First-principles data

CaTe₂Tl₂ in R3̄m, No. 166, temperature: 300, mass of: Ca, mass: 173.0; Boltzmann equation in PET-MAD, on a structure that the potential relaxed and DFT didn't, with Ca's mass set to 173; κ_C/(κ_P + κ_C) at T = 300 K (MLIP-based phonon BTE, mass substitution on one element) 8.00 %; four-phonon scattering fraction for heat-carrying phonons at 300 K (BTE, MLIP, one element's mass changed) 16.0 %; phonon mean free path at 50% cumulative lattice thermal conductivity at 300 K (BTE, machine-learning potential, one element's mass changed) 9.1 nm; phonon BTE thermal conductivity in the a direction at 300 K from an ML potential with a modified mass for one atomic species 1.18 W/m-K; κ_L along b at 300 K (BTE, MLIP, one element's mass modified) 1.18 W/m-K; c-axis lattice thermal conductivity κ_l at T = 300 K from Boltzmann transport with a machine-learning force field (MLFF) and a modified mass for one atomic species 0.63 W/m-K
GeP₂Se₃Y₆ in C2/m, No. 12; r2SCAN; bare conduction-electron plasma energy E_p 4.08 eV; minimum principal-axis bare plasma energy ħω_p,min 3.71 eV; energy of the lowest plasmon mode 16.48 eV; solar absorptance at zero transmittance 63 %; visible light transmittance of a 10 nm film 55 %; hyperbolic bandwidth 0.00 eV